First-principles data

Compound  Space group  Functional  Result
BiInOS2  P4/nmm  r2SCAN+rVV10  unit cell volume (Z = 2) 196.7 Å³
triclinic ordered RbSbS0.5Se1.5  P1  PBEsol  unit cell volume (8 atoms) 277.9 Å³